DFT results

PdNi5 (space group P-6m2, #187) | DFT-HSE06 (remark: doubtful) | unit cell volume: 73.45 Å³ | number of atoms in the cell: 6
In4GaAlN6 (space group P3m1) | optB88-vdW | conventional cell volume (12 atoms): 175.9 Å³
TiMoSi (space group Fmmm, #69) | r2SCAN+SOC | volume of the unit cell: 354.5 Å³ | number of formula units Z: 8 | volume per atom: 14.77 Å³
Ti2CPb (space group C2/m, #12) | DFT-PBEsol | unit-cell volume (Z = 2): 122.9 Å³ | volume per atom: 15.36 Å³
Ba2CdTe4 (space group Pc, #7) | r2SCAN+rVV10 | unit cell volume (14 atoms): 506.5 Å³
Cu3BO3 (copper(I) borate) (space group R-3c, #167) | DFT-r2SCAN | unit cell volume (hexagonal axes, 42 atoms): 491.0 Å³ | volume per atom: 11.69 Å³
RbLiSO4 (rubidium lithium sulfate) (space group F-43m, #216) | DFT-r2SCAN | cell volume V (28 atoms): 452.7 Å³
Li2CN2 (space group I4/mmm) | DFT-PBE | cell volume (Z = 2): 119.5 Å³
Au2AlGaGe2Se8 (space group C2) | DFT-HSE06 | volume of the conventional unit cell: 702.1 Å³ | number of formula units Z: 2
SrCaCrNbO6 (space group Pc) | r2SCAN+U | cell volume (20 atoms): 238.0 Å³ | volume per atom: 11.90 Å³
Hf2TiVO8 (space group Cm, #8) | DFT-PBE | unit cell volume (24 atoms): 321.7 Å³ | volume per atom: 13.41 Å³
In (indium) (space group I41/amd, #141) | DFT (LDA) | volume of the conventional unit cell: 102.1 Å³ | number of atoms in the cell: 4 | volume per atom: 25.52 Å³